r2SCAN run on InAlF6 [R-3] finished: shear modulus = 38.2 GPa, Young's modulus = 80.4 GPa, negative ratio of transverse to axial strain = 0.05, ρ = 4.25 g cm⁻³, bulk modulus = 24.2 GPa, AU = 3.9
r2SCAN run on Ba2 In2 O5 [C2/c] finished: shear modulus = 49.3 GPa, Young's modulus = 128 GPa, negative ratio of transverse to axial strain = 0.30, ρ = 6.51 g cm⁻³, bulk modulus = 104 GPa, AU = 0.32